DFT results

r2SCAN+rVV10 gives ordered ZnSn0.5Si0.5N2 (Pna21) an energy above competing phases of 34 meV/atom and a cohesive energy of 4.41 eV/atom.